Compound  Space group  Theory  Result
B1 Ga1 N2  P-4m2  MACE-MPA-0+D3(BJ) (machine-learned potential)  volume of the unit cell 33.25 Å³; number of formula units Z 1
GeSi2O6  C2  CHGNet 0.3.0 (machine-learned potential)  cell volume V 248.9 Å³; number of formula units Z 2
Ca1 La12 Ni6  Im-3  r2SCAN+rVV10  volume of the unit cell 1098 Å³; number of formula units Z 2; volume per atom 28.89 Å³
MoSi2-type OsAl2  -  TM  unit cell volume (Z = 2) 82.00 Å³
rocksalt CaSe  -  r²SCAN  unit-cell volume 209.0 Å³; number of atoms in the cell 8
A15 Ti3Ir  Pm-3n  BEEF-vdW  unit cell volume 126.4 Å³; number of atoms in the cell 8
Ag4 S6 Se1 Te1  Cm  GGA-PBEsol  conventional cell volume 511.7 Å³; number of atoms in the cell 24
RuIr3  Pm-3m  LDA  conventional cell volume 55.01 Å³; number of formula units Z 1
As1 Cs1 Mg4 P2  P4/mmm  PET-MAD-S 1.6 (machine-learned potential)  unit cell volume 207.6 Å³; number of atoms in the cell 8
C3 Ni5 Tb2  P4/mbm  r²SCAN  unit-cell volume 254.4 Å³; number of formula units Z 2; volume per atom 12.72 Å³
Ga3AlNAs3  P3m1  GFN1-xTB (tight binding)  volume of the conventional unit cell 164.8 Å³; number of formula units Z 1
hexagonal La2O2S  -  HSE  cell volume V 98.40 Å³; number of atoms in the cell 5
Lu1 S4 Ta1  P2/c  HSE  volume of the unit cell 254.5 Å³; number of formula units Z 2; volume per atom 21.21 Å³
Al2 B1 O12 P3  P63/m  r2SCANh  cell volume V (Z = 2) 384.5 Å³
Be2 Ca1 P2  C2/m  PET-OMat-S (machine-learned potential)  volume of the conventional unit cell 160.6 Å³; number of formula units Z 2
Li2TeI6  P-31m  MACE-MPA-0+D3(BJ) (machine-learned potential)  unit cell volume 312.1 Å³; number of atoms in the cell 9